| Formula | Space group | Theory | Result |
|---|---|---|---|
| Ag$_6$GeMnS$_8$ | F$\bar{4}$3m, No. 216 | r²SCAN | volume 22.0 Å³/atom |
| La2YNi2B2N3 | I4/mmm | r²SCAN | resistivity times mean free path along worst axis 29.8 ×10⁻¹⁶ Ω m² |
| Ba$_6$FS$_{15}$Ti$_5$ | C222$_1$, No. 20 | r²SCAN | volume 23.5 Å³/atom |
| F$_5$Hg$_2$Tc | C2/m, No. 12 | r²SCAN+rVV10 | spin polarisation of current 28 % |